Simulation summary

formula & symmetry & functional & result \\
\hline
Y2Ni2O7 & Fd-3m & Boltzmann equation in r2SCAN+U & proportion of κ$_{lat}$ due to intermode phonon tunnelling at room temperature (Boltzmann transport, r²SCAN+U) 5.48 %; ratio of κ$_{ph}$ along the most conductive direction to that along the least conductive (300 K, Boltzmann equation, r²SCAN+U) 1.00; lattice thermal conductivity along the least conductive direction at room temperature (BTE, r2SCAN+U) 10.76 W/m·K; average frequency-normalised phonon broadening at room temperature from r2SCAN+U Boltzmann transport calculations 1.51 %; average lattice thermal conductivity at room temperature (r2SCAN+U) 10.8 W/m·K \\
orthorhombic RaCu$_{2}$O$_{4}$ & Cmmm, No. 65 & Boltzmann equation in r2SCAN+U & proportion of κ$_{lat}$ due to intermode phonon tunnelling at room temperature (Boltzmann transport, r²SCAN+U) 2.28 %; maximum-to-minimum directional phonon thermal conductivity ratio at room temperature from r²SCAN+U 6.8; smallest eigenvalue of the κ$_{lat}$ tensor (r2SCAN+U, T = 300 K) 3.63 W/m·K; mean relative phonon linewidth at room temperature (r2SCAN+U) 1.5 %; Tr(κ$_{ph}$)/3 at room temperature from the phonon Boltzmann equation at the r2SCAN+U level 11.05 W/m·K \\